Calculated properties

With PBEsol, we obtain for WMo2 in I4/mmm, #139 a net magnetic moment of 0.00 μB/formula unit.
Calculations on Fe3Co4Pt in I4/mmm, #139 with LDA (remark: another spin order may be lower) yield a net magnetic moment of 14.44 μB/formula unit.
Calculations on ReSnS2Se2 in P3m1 with rev-vdW-DF2 (remark: another spin order may be lower) yield a net magnetic moment of 0.89 μB/formula unit.
Calculations on TiVS3Se in Cm with MN15-L (remark: another spin order may be lower) yield a net magnetic moment of 1.06 μB/formula unit.
Calculations on BaCuSb in P4/nmm, #129 with r2SCAN yield a net magnetic moment of 0.00 μB/formula unit.
Calculations on MgMn2SnO6 in R3, #146 with MVS yield a net magnetic moment of 8.0 μB/formula unit.
Calculations on CuZnF6 in R-3, #148 with r2SCAN yield a net magnetic moment of 1.00 μB/formula unit.
With AM05, we obtain for Co3NiCu2 in Amm2, #38 (remark: another spin order may be lower) a net magnetic moment of 5.44 μB/formula unit.
Calculations on PrCoSi in P4/nmm, #129 with PBEsol (remark: other calculations of this phase find no net moment) yield a net magnetic moment of 1.82 μB/formula unit.
Calculations on Hg2SnSiAs4 in I-4, #82 with r2SCAN+rVV10 yield a net magnetic moment of 0.00 μB/formula unit.
Calculations on YAgGe in P63mc, #186 with PBE yield a net magnetic moment of 0.00 μB/formula unit.
With rVV10, we obtain for TiSTe in P-6m2, #187 a net magnetic moment of 0.08 μB/formula unit.
Calculations on CsCl-type MgHg with r2SCAN+rVV10 yield a net magnetic moment of 0.00 μB/formula unit.
With HSE06, we obtain for BaSrAlTaO6 in F-43m, #216 a net magnetic moment of 0.00 μB/formula unit.
With r2SCAN+U, we obtain for usovite-type Ba2CaMnFe2F14 a net magnetic moment of 5.0 μB/formula unit.
With r2SCAN, we obtain for NaNiO2 in P-1, #2 a net magnetic moment of 0.00 μB/formula unit.
With r2SCAN, we obtain for Fe4Pt4Ni in I4/mmm a net magnetic moment of 14.58 μB/formula unit.
Calculations on VMnCo4Ga2 in R-3m, #166 with r2SCAN (remark: other calculations of this phase find no net moment) yield a net magnetic moment of 6.56 μB/formula unit.
Calculations on Mg13Al2O16 in R-3m, #166 with r2SCAN yield a net magnetic moment of 0.00 μB/formula unit.
Calculations on K3GdBr3Cl3 in R3, #146 with r2SCAN+rVV10 (remark: the magnetic order is undecided) yield a net magnetic moment of 7.0 μB/formula unit.
With HSE06, we obtain for LiMg2Ta3O10 in Amm2, #38 a net magnetic moment of 0.00 μB/formula unit.
With r2SCAN+rVV10, we obtain for Ca3Pb3Bi6Te16 in R-3m, #166 a net magnetic moment of 0.00 μB/formula unit.
With OFR2, we obtain for rock-salt NbC in Fm-3m a net magnetic moment of 0.00 μB/formula unit.
Calculations on VMoMn2Co12 in Imm2, #44 with r2SCAN (remark: doubtful: two programs disagree under PBEsol; another spin order may be lower) yield a net magnetic moment of 21.19 μB/formula unit.